Q: What does PET-OMat-S (machine-learned potential) give for TiPt₂CoSi₄ (Pm, No. 6)?
A: The unit-cell volume is 117.1 Å³ and the number of atoms in the cell is 8.

Task: estimate the PET-OMAD-S (machine-learned potential) result for Pb₄SnTe₅ (R3̄m, No. 166).
Answer: unit-cell volume (hexagonal axes, Z = 3) 987.9 Å³

Q: What does r2SCAN give for GdNiC₂ (Amm2, No. 38)?
A: The unit-cell volume is 99.52 Å³ and the number of atoms in the cell is 8.

Q: What does r2SCAN give for Cd₃GaC (Pm3̄m, No. 221)?
A: The unit-cell volume is 98.14 Å³ and the number of formula units Z is 1.